DFT results

Within PET-OMat-S (machine-learned potential), Cu6AlBi (Pmm2) is found to have a unit cell volume (Z = 1) of 115.0 Å³ and a volume per atom of 14.38 Å³.

Within PBEsol, Li2Sn2Se3 (C2/m) is found to have a unit-cell volume (Z = 2) of 327.7 Å³ and a volume per atom of 23.41 Å³.

Within r2SCAN, CaGa2 (Imma) is found to have a unit cell volume of 251.4 Å³ and a number of formula units Z of 4.

NbNi3 (P63/mmc) was studied in PBEsol, where its cell volume equals 95.16 Å³ and its number of formula units Z equals 2.

Ba2Mg12In5 (No. 166) was studied in r2SCAN, where its volume of the conventional unit cell (hexagonal axes) equals 1489 Å³ and its number of formula units Z equals 3.

Within MS-PBEl, Au4In7Sb (No. 215) is found to have a unit cell volume (12 atoms) of 286.5 Å³.

Zr2InAs (No. 160) was studied in PBEsol, where its conventional cell volume (hexagonal axes) equals 261.8 Å³ and its number of atoms in the cell equals 12.

Within PET-OMat-S (machine-learned potential), Zr2Ir3Ga2 (R-3m) is found to have a cell volume (hexagonal axes) of 374.1 Å³ and a number of formula units Z of 3.